Computed values

DFT-r2SCAN gives NbCrGe in P6̄2m a conventional cell volume of 139.8 Å³ and a number of formula units Z of 3.
DFT-r2SCAN predicts that K₆ZnTe₄ in P6₃mc has a conventional cell volume (22 atoms) of 862.3 Å³.
r²SCAN+rVV10 predicts that Ba₃CaLa₈Se₁₆ in P4̄ has a conventional cell volume (28 atoms) of 778.4 Å³.
r²SCAN+U predicts that Cu2Ni3O2(TeO3)2 in R-3m has a conventional cell volume (hexagonal axes) of 657.0 Å³ and a number of formula units Z of 3.
DFT-PBEsol predicts that hematite (ferric oxide) has a conventional cell volume (hexagonal axes, 30 atoms) of 285.9 Å³.
DFT-PBEsol gives Cs4AuCuAs2 in C2/m a conventional cell volume of 543.1 Å³ and a number of atoms in the cell of 16.
r²SCAN0 predicts that Ba7Sr8LaO16 in R-3m has a conventional cell volume (hexagonal axes) of 1789 Å³, a number of formula units Z of 3 and a volume per atom of 18.64 Å³.
MS1 gives LaAgF₄ in P4/mmm a conventional cell volume of 97.63 Å³, a number of atoms in the cell of 6 and a volume per atom of 16.27 Å³.
PBE+D2 gives Co₂PI in P6̄m2 a conventional cell volume (4 atoms) of 61.61 Å³.
DFT-PBE predicts that YScIn₂N₄ in Cm has a conventional cell volume of 209.9 Å³ and a number of formula units Z of 2.
GAM gives CSiGe2 in Pmm2 a conventional cell volume of 65.81 Å³ and a number of formula units Z of 1.
r²SCAN+rVV10 predicts that CuNi₂AuN in P4/mmm has a conventional cell volume (Z = 1) of 55.72 Å³.